LuBrI2 in P2_1/m by rVV10 => volume of the conventional unit cell (Z = 2) 291.1 Å³
Ga2Al3Se8 in C2/m by r²SCAN => unit cell volume 573.0 Å³, number of atoms in the cell 26, volume per atom 22.04 Å³
Ta2VN3 in P-6 by optB88-vdW => volume of the unit cell (Z = 1) 64.76 Å³
Sn2GeSiO8 in Imm2 by rigid-ion Morse (force field) => conventional cell volume 250.8 Å³, number of atoms in the cell 24
KAgPbF6 in P312 by r²SCAN => conventional cell volume 169.2 Å³, number of formula units Z 1
Y4Pb3Si5 in C2 by GGA-PBEsol => volume of the conventional unit cell (24 atoms) 563.8 Å³
Mg4SSe2Te in I-42m by GGA-PBEsol => cell volume 428.2 Å³, number of atoms in the cell 16, volume per atom 26.76 Å³
Y2S2Se in Immm by GGA-PBEsol => unit cell volume 267.2 Å³, number of formula units Z 2
Ru2Ni3Si5 in Cmmm by HSE => volume of the unit cell 230.7 Å³, number of formula units Z 2, volume per atom 11.54 Å³
La2NiCu in Amm2 by r²SCAN => unit-cell volume (Z = 2) 192.6 Å³
CoRu2Al2 in Imm2 by PET-OMat-S (machine-learned potential) => unit cell volume 133.2 Å³, number of atoms in the cell 10
Ca16N8SF7 in P-1 by HSE => unit cell volume (32 atoms) 517.4 Å³
Te3Se in P4/mmm by r2SCAN+rVV10 => cell volume V (4 atoms) 117.6 Å³, volume per atom 29.40 Å³
Ni3Rh3Al2 in Pmmm by GGA-PBEsol => unit cell volume 97.78 Å³, number of formula units Z 1
CsKCaF4 in I4mm by r²SCAN => conventional cell volume (14 atoms) 279.3 Å³
MnFe4Pd2Ni in P4/mmm by GGA-PBEsol => cell volume (Z = 1) 98.86 Å³